With HSE06, we obtain for Rb3Cu3As2 (R-3m) a unit cell volume (hexagonal axes) of 672.0 Å³, a number of atoms in the cell of 24 and a volume per atom of 28.00 Å³.
With HSE06, we obtain for rhombohedral LuBi<sub>3</sub>O<sub>6</sub> (R-3, no. 148) a cell volume V (hexagonal axes) of 1031 Å³ and a number of formula units Z of 6.
With HSE06+D3, we obtain for monoclinic SOF<sub>2</sub> (P2<sub>1</sub>/c, no. 14) a unit cell volume of 271.7 Å³ and a number of atoms in the cell of 16.
With LDA, we obtain for hexagonal WN (P-6m2, no. 187) a unit cell volume of 19.66 Å³ and a number of formula units Z of 1.
With r2SCAN, we obtain for TlInS (C2/m) a unit cell volume of 341.2 Å³ and a number of formula units Z of 4.
Calculations on YTiCl6 (Fm-3m) with SevenNet-l3i5 (machine-learned potential) yield a cell volume V of 1040 Å³ and a number of atoms in the cell of 32.
With HSE06, we obtain for Cd4SnSe2Te3 (R3m) a volume of the conventional unit cell (hexagonal axes) of 797.7 Å³, a number of atoms in the cell of 30 and a volume per atom of 26.59 Å³.
With r2SCAN, we obtain for monoclinic La<sub>3</sub>Ir<sub>4</sub>Zn<sub>7</sub> (C2/m, no. 12) a unit cell volume (Z = 2) of 526.1 Å³ and a volume per atom of 18.79 Å³.
Calculations on tetragonal Ta<sub>2</sub>GaSb<sub>3</sub> (P-4m2, no. 115) with r2SCAN yield a cell volume of 122.2 Å³, a number of formula units Z of 1 and a volume per atom of 20.37 Å³.
Calculations on monoclinic ZrTi<sub>3</sub>S<sub>4</sub>O<sub>4</sub> (Cm, no. 8) with PBEsol yield a volume of the conventional unit cell (24 atoms) of 457.4 Å³.
Calculations on trigonal FeCo<sub>3</sub>Ni<sub>2</sub> (P3m1, no. 156) with EAM (force field) yield a unit cell volume (Z = 2) of 133.6 Å³.
Calculations on rhombohedral Zr<sub>2</sub>Se<sub>2</sub>S (R-3m, no. 166) with r2SCAN+rVV10 yield a conventional cell volume (hexagonal axes) of 332.1 Å³ and a number of formula units Z of 3.
Calculations on full-Heusler Ba<sub>2</sub>AuSb with PBEsol yield a unit cell volume (Z = 4) of 532.7 Å³.
With HSEsol, we obtain for tetragonal PbCu<sub>2</sub>S<sub>2</sub> (I4/mmm, no. 139) a unit cell volume (Z = 2) of 173.7 Å³.
With rSCAN, we obtain for pyrite-type CdSe2 (Pa-3) a unit cell volume of 298.7 Å³, a number of formula units Z of 4 and a volume per atom of 24.90 Å³.
With HSE06, we obtain for tetragonal SrPtSn<sub>2</sub>Si (I4mm, no. 107) a unit cell volume of 232.5 Å³ and a number of formula units Z of 2.
Calculations on hexagonal ZrMoS<sub>2</sub>Te<sub>2</sub> (P-6m2, no. 187) with rev-vdW-DF2 yield a conventional cell volume of 140.5 Å³ and a number of formula units Z of 1.
Calculations on orthorhombic In<sub>3</sub>GaAl<sub>2</sub>P<sub>6</sub> (C222, no. 21) with SevenNet-l3i5 (machine-learned potential) yield a unit-cell volume (24 atoms) of 565.7 Å³ and a volume per atom of 23.57 Å³.
With r2SCAN, we obtain for tetragonal HfNi<sub>4</sub>Be<sub>2</sub>Si<sub>2</sub> (P4/mmm, no. 123) a unit cell volume of 101.2 Å³ and a number of formula units Z of 1.
Calculations on hexagonal LaMg<sub>4</sub>Ag (P-62m, no. 189) with r2SCAN yield a unit cell volume (Z = 3) of 439.6 Å³ and a volume per atom of 24.42 Å³.
Calculations on orthorhombic PtAgCuAl (Pmmm, no. 47) with r2SCAN yield a unit cell volume of 57.60 Å³, a number of atoms in the cell of 4 and a volume per atom of 14.40 Å³.
With r2SCAN, we obtain for tetragonal HfZrZnAg (P4mm, no. 99) a cell volume (Z = 1) of 76.34 Å³ and a volume per atom of 19.08 Å³.
Calculations on orthorhombic TaNiGe (Pnma, no. 62) with r2SCAN+rVV10 yield a volume of the unit cell (Z = 4) of 166.3 Å³.
Calculations on triclinic Na<sub>2</sub>YAgI<sub>5</sub>Br (P1, no. 1) with r2SCAN yield a conventional cell volume (10 atoms) of 379.3 Å³.